DFT results

formula, space group, system, functional, result
Tb2Pd2In, P4/mbm, -, r²SCAN, EFG tensor eigenvalue V_zz for Pd 12.1 ×10²¹ V/m²; asymmetry parameter η of the Pd EFG tensor 0.34; modulus of the palladium nuclear quadrupole coupling e²Qq/h 193 MHz; max. NQR freq. (Pd) 56.7 MHz; EFG tensor eigenvalue V_zz for In 8.55 ×10²¹ V/m²; asymmetry parameter η of the In EFG tensor 0.00
MgCdTe2, Pna21, -, r2SCAN+rVV10, formation energy from the elements -0.77 eV atom⁻¹
LaPd, Cmcm, -, r²SCAN, reflectance dip wavelength 460 nm; reflectance at the dip 38 %
Sc6As2Te3Se, C2/m, -, r²SCAN, 3d orbital population per Sc atom (occupied states) 1.9; normalized first moment of the occupied Sc 3d projected density of states about E_F -2.92 eV; 4s orbital population per As atom (occupied states) 1.6; normalized first moment of the occupied As 4s projected density of states about E_F -11.69 eV; 4p orbital population per As atom (occupied states) 4.1; normalized first moment of the occupied As 4p projected density of states about E_F -3.59 eV
BaSrHfS4, I4mm, -, r2SCAN+rVV10 shifted to the HSE06 gap, calculated energy difference ΔE (absorption onset minus band gap) 0.44 eV; optical absorption edge at 10 μm⁻¹ (direct transitions only) 2.92 eV; direct optical absorption coefficient α at λ = 589 nm 1.5 per μm; ideal PCE at 0.5 μm absorber thickness (direct transitions only) 15.5 %
BaMoF6, R-3m, -, HSE06, net magnetic moment μ 0.25 μ_B/atom
Na2LiGaAs2(110) surface, Cmce, "outermost layer Na, subsurface As and Li, from the bulk band edges", r²SCAN, CBM depth below vacuum 2.78 eV
TiTaMoIr, F-43m, -, PET-OMat-S (machine-learned potential), isotropic shear modulus μ (Hill approximation) 106.9 GPa; Hill-averaged Young's modulus 276.9 GPa; elastic constant C11 400.9 GPa; elastic constant C12 137.4 GPa; elastic constant C44 92.89 GPa; Poisson's ratio (Voigt–Reuss–Hill average) 0.295
HgO, P3221, -, r2SCAN + SOC, "thermopower S (undoped, T = 900 K) -420 μV K⁻¹"
BaZrTiO5, C2/c, -, MACE-MPA-0 (machine-learned potential), "isotropic shear modulus μ (Hill approximation) 38.49 GPa; Hill-averaged Young's modulus 101.8 GPa; Poisson's ratio (Voigt–Reuss–Hill average) 0.323; speed of sound (longitudinal, polycrystalline) 5.663 km s⁻¹; polycrystalline shear wave velocity 2.895 km s⁻¹; elastic Debye temperature θ_D 382.3 K"
KUO2(CO3), P63/mmc, -, HSE06, calculated band gap 3.27 eV
B19 AuCd, Pmma, -, r²SCAN, absorptive part of the interband relative permittivity at 3 eV 3.6; absorptive part of the interband relative permittivity at 5 eV 3.1